Formula  Space group  Method  Result
ordered Mg0.25Zn0.75WO4  P2, #3  PET-OMAD-S+D3(BJ) (machine-learned potential)  lowest zone-center optical phonon frequency (negative if imaginary) 89.23 cm⁻¹
La8PtAs3Te4  R-3m, #166  r2SCAN+rVV10  saturation magnetization 0.049 T; spin polarization P at the Fermi energy -32 %